Calculated properties

Q: What does r²SCAN+U give for BaCoTeO₆ (space group P312) (remark: without scattering by spins)?
A: The lattice thermal conductivity along a at 300 K by the Boltzmann equation in r2SCAN+U is 7.48 W/(m K), the lattice thermal conductivity along b at 300 K by the Boltzmann equation in r2SCAN+U is 6.40 W/(m K), the lattice thermal conductivity along c at 300 K by the Boltzmann equation in r2SCAN+U is 4.26 W/(m K), the lattice thermal conductivity in its best direction at 300 K by the Boltzmann equation in r2SCAN+U is 7.48 W/(m K) and the mean lattice thermal conductivity with one isotope of each element at 300 K by the Boltzmann equation in r2SCAN+U is 6.09 W/(m K).